Computed values

According to PET-OMat-S (machine-learned potential), TiNb2N3 (P-3m1) has a unit cell volume (6 atoms) of 63.30 Å³ and a volume per atom of 10.55 Å³.